Simulation summary

(111̄)-oriented C₄H₈Cl₂NpO₃ surface in C2/c, No. 15, terminated by Cl (out of HCl), with H, H (out of HCl) and H beneath, from the bulk band edges | r2SCAN+rVV10 | surface electron affinity: 6.20 eV
KNa2P in Fm-3m, (110) surface, 7.6 Å film | HSE12s | surface electron affinity: 2.68 eV
(110)-oriented GaBi₃O₆ surface in Cmc2₁, No. 36, O-terminated, with Bi, O and Ga beneath, from the bulk band edges | r2SCAN meta-GGA | surface electron affinity: 2.69 eV
AgV3O8 in P21/m, (100) surface, ending in O over O and VO, from the bulk band edges | HSE06 hybrid DFT | surface electron affinity: 5.76 eV
(101)-oriented MgCu₂GeSe₄ surface in I4̄2m, No. 121, terminated by a half-occupied layer of Mg, with Se beneath, from the bulk band edges | HSE06 hybrid DFT | surface electron affinity: 4.80 eV
(100)-oriented tetragonal HfO₂ surface, terminated by a half-occupied layer of HfO₂, with HfO₂ beneath, from the bulk band edges | r2SCAN meta-GGA | surface electron affinity: 1.40 eV; vs measured: HfO2 (phase not stated): surface electron affinity 2.5 eV
Ba3Sr3As2P4 in P-62m, (11-20) surface, ending in half a plane of Sr over 2 Sr, from the bulk band edges | HSE06 hybrid DFT | surface electron affinity: 1.41 eV
BaSrTi2O6 in P4/mmm, (100) surface, ending in Ti2O4 over BaSrO2, from the bulk band edges | r2SCAN meta-GGA | surface electron affinity: 4.64 eV
BaSbSe₂F in P2₁/c, No. 14, atomically thin sheet, 1-layer | EV93 | surface electron affinity: 3.53 eV
(112̄0)-oriented ferroelectric NbLiO₃ surface, terminated by a half-occupied layer of O, with a half-occupied layer of O and O beneath, from the bulk band edges | r2SCAN meta-GGA | surface electron affinity: 4.46 eV; vs measured: NbLiO3 (R3c): surface electron affinity 1.5 eV
InSb₅Se₄Te₅, atomically thin sheet | MS1 (remark: doubtful) | electron affinity: 4.39 eV
(101)-oriented ZnMgCuF₆ surface in P4₂nm, No. 102, F-terminated, with Zn, F and F beneath, from the bulk band edges | HSE06 hybrid DFT | surface electron affinity: 4.26 eV
BaSe2 in C2/c, (20-1) surface, ending in Se over Ba, from the bulk band edges | r2SCAN+rVV10 | surface electron affinity: 3.13 eV
Ti2VO6 in P42/mnm, (101) surface, ending in half a plane of V over O, from the bulk band edges | r2SCAN+U | surface electron affinity: 5.25 eV
Sn3O4 in P21/c, (100) surface, ending in Sn over O, O, Sn and O, from the bulk band edges | HSE06 hybrid DFT | surface electron affinity: 2.96 eV
VMo₂Se₆ in Cm, No. 8, atomically thin sheet, 1-layer | r2SCAN+rVV10 | surface electron affinity: 5.34 eV